Q: What does r2SCAN give for Th₂AmO₆ [P3̄m1, trigonal]?
A: The convex hull distance ΔE_hull is 28 meV atom⁻¹, the cohesive energy is 7.27 eV per atom, the ρ_calc is 10.49 g/cm3 and the E_form (SOC) is -3.840 eV per atom.